Simulation summary

Within r2SCAN shifted to the HSE06 gap, Cd2(SO4)(OH)2 (space group C2/c, #15) is found to have a refractive index at 589 nm for light polarized along a of 1.68, an index of refraction at 589 nm for light polarized perpendicular to the ab-plane of 1.70 and a b-axis refractive index at 589 nm of 1.71.
Within r2SCAN+rVV10 shifted to the HSE06 gap, Rb2Na2PaSe4 (space group C2/m, #12) is found to have an index of refraction at 589 nm for light polarized 8° from the c-axis of 2.05, a refractive index (589 nm, nearly ⊥ bc plane) of 2.14 and a b-axis refractive index at 589 nm of 2.15.
Li2Th(AsO4)2 (space group P21/c) was studied in r2SCAN shifted to the HSE06 gap, where its b-axis refractive index at 589 nm equals 1.76, its index of refraction at 44° to the a-axis for a wavelength of 589 nm equals 1.77 and its index of refraction at 589 nm for light polarized 28° from the c-axis equals 1.80.
Within r2SCAN shifted to the HSE06 gap, Li6IrO6 (space group R-3) is found to have a n⊥c (λ = 589 nm) of 2.58 and a c-axis refractive index at 589 nm of 2.50.
Within r2SCAN+U shifted to the HSE06 gap, ZnVAs2O7 (space group P2_1/c, #14) is found to have an index of refraction at 4° to the a-axis for a wavelength of 589 nm of 1.93, a n (λ = 589 nm, E nearly ⊥ ab) of 1.98 and a b-axis refractive index at 589 nm of 2.02.
Within r2SCAN+U shifted to the HSE06 gap, AgMnCrCl6 (space group P-31c, #163) is found to have a n⊥c (λ = 589 nm) of 2.06 and a c-axis refractive index at 589 nm of 2.05.
KLi3Th2Se6 (space group C2/m) was studied in r2SCAN+rVV10 shifted to the HSE06 gap, where its c-axis refractive index at 589 nm equals 2.45, its b-axis refractive index at 589 nm equals 2.61 and its index of refraction for 589 nm light polarized perpendicular to the bc-plane equals 2.61.
Within r2SCAN+rVV10 shifted to the HSE06 gap, ZrP2S7 (space group Fddd, #70) is found to have a refractive index at 589 nm for light polarized along a of 2.46, a b-axis refractive index at 589 nm of 2.58 and a c-axis refractive index at 589 nm of 2.70.